[r2SCAN+U] trigonal Cr1 F6 Na1 V1 in P-31c, no. 163: mean atoms-in-molecules (AIM) charge on Na = 0.92 e, mean atoms-in-molecules (AIM) charge on Cr = 2.04 e, mean atoms-in-molecules (AIM) charge on V = 1.63 e, mean atoms-in-molecules (AIM) charge on F = -0.76 e
[r2SCAN meta-GGA] orthorhombic Cr1 O8 Sc2 Te1 in Cmmm, no. 65: mean atoms-in-molecules (AIM) charge on Sc = 2.14 e, mean atoms-in-molecules (AIM) charge on Cr = 2.10 e, mean atoms-in-molecules (AIM) charge on Te = 3.46 e, mean atoms-in-molecules (AIM) charge on O = -1.23 e